ZnSiF6 in R-3, No. 148 was studied in r²SCAN+rVV10, where its volume of the conventional unit cell (hexagonal axes, Z = 3) equals 255.4 Å³.
Within r²SCAN, Hf6FeIn2 in P-62m, No. 189 is found to have a volume of the unit cell of 187.7 Å³, a number of atoms in the cell of 9 and a volume per atom of 20.85 Å³.
Within rMS-RPBEl, IrAl3 in P63/mmc, No. 194 is found to have a volume of the conventional unit cell (Z = 2) of 124.0 Å³.
Li2PbS2Se in Cmc21, No. 36 was studied in PET-OMAD-S (machine-learned potential), where its cell volume V (24 atoms) equals 567.5 Å³ and its volume per atom equals 23.65 Å³.
Within PET-OMat-S (machine-learned potential), Hf2NbC3 in Immm is found to have a unit cell volume (Z = 2) of 145.3 Å³.
Within LAK, In2GaAlN4 in Pm, No. 6 is found to have a unit cell volume of 108.8 Å³, a number of formula units Z of 1 and a volume per atom of 13.60 Å³.
YHf2Zr in Pmm2, No. 25 was studied in r²SCAN, where its volume of the conventional unit cell equals 98.32 Å³, its number of atoms in the cell equals 4 and its volume per atom equals 24.58 Å³.
Within mBEEF, SrPb2Sb2 in R-3m, No. 166 is found to have a conventional cell volume (hexagonal axes, 15 atoms) of 530.5 Å³ and a volume per atom of 35.37 Å³.
Within rev-vdW-DF2, Zr2Co in I4/mcm, No. 140 is found to have a volume of the unit cell of 216.0 Å³ and a number of atoms in the cell of 12.
Within MACE-MPA-0 (machine-learned potential), LaRhP in I41md is found to have a cell volume (Z = 4) of 245.7 Å³.
Ti4Mn3Rh in Pmmm, No. 47 was studied in r²SCAN, where its unit-cell volume equals 109.6 Å³ and its number of atoms in the cell equals 8.
Within r²SCAN, UHSe in P-6m2, No. 187 is found to have a volume of the unit cell of 54.57 Å³ and a number of atoms in the cell of 3.